Q: What does r2SCAN+rVV10 give for CdCsSbTe3 in #63?
A: The unit-cell volume is 879.4 Å³, the number of formula units Z is 4 and the volume per atom is 36.64 Å³.

Task: estimate the r²SCAN result for LaZnGa4 in Cmcm.
Answer: unit-cell volume (24 atoms) 472.6 Å³

Q: What does PET-OMat-S (machine-learned potential) give for K2CrSe2 (potassium chromium selenide) in #72 (remark: not the ground state)?
A: The unit-cell volume (20 atoms) is 621.0 Å³ and the volume per atom is 31.05 Å³.

Task: estimate the r2SCAN+U+rVV10 result for Ni2CrO5 (nickel chromium oxide) in #141.
Answer: unit-cell volume 366.7 Å³ and number of formula units Z 4

Q: What does r²SCAN give for the Fe-Rh-Pd compound Fe2Rh3Pd2 in #65?
A: The unit-cell volume is 196.0 Å³ and the number of atoms in the cell is 14.

Q: What does PET-MAD-S 1.6 (machine-learned potential) give for SnGeSi4N8 in #6?
A: The unit-cell volume is 163.8 Å³ and the number of formula units Z is 1.

Task: estimate the r²SCAN result for Cs2TeO3 in #150.
Answer: unit-cell volume 319.8 Å³ and number of formula units Z 2

Q: What does HSE06 give for V4AuSnC2 in P-6m2?
A: The unit-cell volume (8 atoms) is 100.9 Å³.

Q: What does r²SCAN give for Zr2Cu3Be14 in R32?
A: The unit-cell volume (hexagonal axes, 57 atoms) is 572.9 Å³.

Task: estimate the r2SCAN+D3(BJ) result for C34H44 in #2 (remark: doubtful: the cell isn't fully relaxed).
Answer: unit-cell volume 633.9 Å³ and number of formula units Z 1

Q: What does optB88-vdW give for the Ba-Ag-In-Sn compound BaAgInSn2 in #44?
A: The unit-cell volume is 292.2 Å³, the number of atoms in the cell is 10 and the volume per atom is 29.22 Å³.

Q: What does SevenNet-l3i5 (machine-learned potential) give for PbLiNO in #160?
A: The unit-cell volume (hexagonal axes) is 183.5 Å³ and the number of atoms in the cell is 12.